P7Pb [P2_1/c], positive charge carriers (holes) by HSE06 + spin-orbit coupling → peak thermoelectric power factor per relaxation time at 300 K 6.7 ×10¹⁰ W/(m K² s), peak thermoelectric power factor per relaxation time at 600 K 19 ×10¹⁰ W/(m K² s), peak thermoelectric power factor per relaxation time at 900 K 29 ×10¹⁰ W/(m K² s)
PbPo [Fm-3m], holes by HSE06 + spin-orbit coupling → largest ratio of power factor to scattering time at 300 K with a thermopower of at least 100 μV/K in magnitude 48 ×10¹⁰ W/(m K² s)
LuO12Y7 [I2_12_12_1], conduction electrons by r2SCAN + spin-orbit coupling → peak thermoelectric power factor per relaxation time at 300 K 2.9 ×10¹⁰ W/(m K² s), peak thermoelectric power factor per relaxation time at 600 K 7.9 ×10¹⁰ W/(m K² s), peak thermoelectric power factor per relaxation time at 900 K 13 ×10¹⁰ W/(m K² s)
Ca3Ga2P4 [C2/c], positive charge carriers (holes) by HSE06 + spin-orbit coupling → largest ratio of power factor to scattering time at 900 K with a thermopower of at least 100 μV/K in magnitude 13 ×10¹⁰ W/(m K² s)
Ag6SeSF2 [P1], electrons by HSE06 + spin-orbit coupling → largest ratio of power factor to scattering time at 300 K with a thermopower of at least 100 μV/K in magnitude 2.8 ×10¹⁰ W/(m K² s), largest ratio of power factor to scattering time at 600 K with a thermopower of at least 100 μV/K in magnitude 9.7 ×10¹⁰ W/(m K² s)
CsSr2Nb3O10 [P4/mmm], holes by HSE06 + spin-orbit coupling → peak thermoelectric power factor per relaxation time at 300 K 24 ×10¹⁰ W/(m K² s), peak thermoelectric power factor per relaxation time at 600 K 41 ×10¹⁰ W/(m K² s), peak thermoelectric power factor per relaxation time at 900 K 51 ×10¹⁰ W/(m K² s)
zinc tungstate [P2/c], positive charge carriers (holes) by HSE06 + spin-orbit coupling → peak thermoelectric power factor per relaxation time at 300 K 30 ×10¹⁰ W/(m K² s), peak thermoelectric power factor per relaxation time at 600 K 41 ×10¹⁰ W/(m K² s), peak thermoelectric power factor per relaxation time at 900 K 43 ×10¹⁰ W/(m K² s)
CaSeO4·2H2O [C2/c], conduction electrons by HSE06 + spin-orbit coupling → peak thermoelectric power factor per relaxation time at 300 K 3.2 ×10¹⁰ W/(m K² s), peak thermoelectric power factor per relaxation time at 600 K 8.6 ×10¹⁰ W/(m K² s), peak thermoelectric power factor per relaxation time at 900 K 15 ×10¹⁰ W/(m K² s)
K2P2Si [Ibam], conduction electrons by HSE06 + spin-orbit coupling → largest ratio of power factor to scattering time at 600 K with a thermopower of at least 100 μV/K in magnitude 22 ×10¹⁰ W/(m K² s)
octalithium stannate [R-3], positive charge carriers (holes) by HSE06 + spin-orbit coupling → peak thermoelectric power factor per relaxation time at 300 K 35 ×10¹⁰ W/(m K² s), peak thermoelectric power factor per relaxation time at 600 K 46 ×10¹⁰ W/(m K² s), peak thermoelectric power factor per relaxation time at 900 K 47 ×10¹⁰ W/(m K² s)
Sr4SbAsO [I4mm], electrons by r2SCAN + spin-orbit coupling → peak thermoelectric power factor per relaxation time at 300 K 2.7 ×10¹⁰ W/(m K² s), peak thermoelectric power factor per relaxation time at 600 K 7.2 ×10¹⁰ W/(m K² s)
antiperovskite AlCHo3, conduction electrons by r2SCAN + spin-orbit coupling (remark: The undoped crystal's own electrons and holes change the coefficient by 10 μV/K or more up to 10²⁰ per cm³ at 300 K, up to 10²⁰ at 600 K and up to 10²¹ at 900 K, and the second set's often at heavier doping and lower temperature too. Those values hang on the overlap, and on giving electrons and holes the same relaxation time. r2SCAN can close a real gap. In the DFT code and without spin-orbit coupling, HSE06 gives these bands no gap) → peak thermoelectric power factor per relaxation time at 300 K 6.4 ×10¹⁰ W/(m K² s), peak thermoelectric power factor per relaxation time at 600 K 17 ×10¹⁰ W/(m K² s), peak thermoelectric power factor per relaxation time at 900 K 27 ×10¹⁰ W/(m K² s)
GaAlSb2 [P-4m2], electrons by HSE06 + spin-orbit coupling → largest ratio of power factor to scattering time at 300 K with a thermopower of at least 100 μV/K in magnitude 3.4 ×10¹⁰ W/(m K² s), largest ratio of power factor to scattering time at 600 K with a thermopower of at least 100 μV/K in magnitude 17 ×10¹⁰ W/(m K² s), largest ratio of power factor to scattering time at 900 K with a thermopower of at least 100 μV/K in magnitude 66 ×10¹⁰ W/(m K² s)
Ca2MgAsP [Cmc21], holes by r2SCAN + spin-orbit coupling → peak thermoelectric power factor per relaxation time at 300 K 7.8 ×10¹⁰ W/(m K² s), peak thermoelectric power factor per relaxation time at 600 K 25 ×10¹⁰ W/(m K² s), peak thermoelectric power factor per relaxation time at 900 K 43 ×10¹⁰ W/(m K² s)
ordered Mg0.25Hg0.75S [P-43m], conduction electrons by r2SCAN + spin-orbit coupling (remark: The undoped crystal's own electrons and holes change the coefficient by 10 μV/K or more up to 10¹⁸ per cm³ at 900 K, and the second set's often at heavier doping and lower temperature too. Those values hang on the gap, and on giving electrons and holes the same relaxation time. r2SCAN usually makes a gap too narrow. HSE06 gives these bands a gap of 1.36 eV) → peak thermoelectric power factor per relaxation time at 300 K 1.3 ×10¹⁰ W/(m K² s), peak thermoelectric power factor per relaxation time at 600 K 3.5 ×10¹⁰ W/(m K² s), peak thermoelectric power factor per relaxation time at 900 K 6.5 ×10¹⁰ W/(m K² s)
InSbTe3 [R3m], conduction electrons by r2SCAN + spin-orbit coupling (remark: The undoped crystal's own electrons and holes change the coefficient by 10 μV/K or more up to 10¹⁹ per cm³ at 300 K, up to 10²⁰ at 600 K and up to 10²⁰ at 900 K, and the second set's often at heavier doping and lower temperature too. Those values hang on the overlap, and on giving electrons and holes the same relaxation time. r2SCAN can close a real gap. HSE06 gives these bands a gap of 0.12 eV) → peak thermoelectric power factor per relaxation time at 300 K 20 ×10¹⁰ W/(m K² s), peak thermoelectric power factor per relaxation time at 600 K 56 ×10¹⁰ W/(m K² s), peak thermoelectric power factor per relaxation time at 900 K 85 ×10¹⁰ W/(m K² s)